DFT results

- orthorhombic Al₂In₃NP₄ (Imm2): DFT-PBEsol unit-cell volume (Z = 2) 415.1 Å³
- tetragonal Cs₄F₁₁Ni₂Tl₃ (I4/mmm): r2SCAN+U cell volume (40 atoms) 792.4 Å³, volume per atom 19.81 Å³
- Nb2I7Br (Cm): r2SCAN+D4 cell volume V (40 atoms) 1458 Å³
- orthorhombic FeK₂Se₂ (Ibam): r2SCAN+rVV10 unit cell volume 566.0 Å³, number of atoms in the cell 20
- orthorhombic PbSiY₂ (Amm2): DFT-r2SCAN cell volume V 203.2 Å³, number of formula units Z 2
- CoPS (Pmn21): DFT (LDA) unit cell volume (Z = 2) 77.04 Å³
- La2PdPt6B (R-3m): DFT-r2SCAN cell volume (hexagonal axes, 30 atoms) 563.1 Å³, volume per atom 18.77 Å³
- orthorhombic Au₂HfPd₃ (Cmmm): DFT-PBEsol unit cell volume (12 atoms) 192.2 Å³, volume per atom 16.02 Å³
- orthorhombic Cd₂SSe (I2₁2₁2₁): DFT-r2SCAN unit cell volume 867.8 Å³, number of atoms in the cell 32
- tetragonal Ba₃Ni₂O₆ (I4/mmm): DFT-r2SCAN unit cell volume 328.6 Å³, number of atoms in the cell 22
- tetragonal PdSeSr₂ (I4₁/amd): DFT-r2SCAN volume of the conventional unit cell (16 atoms) 487.2 Å³
- tetragonal Co₂Fe (I4/mmm): DFT-r2SCAN unit cell volume (Z = 2) 67.38 Å³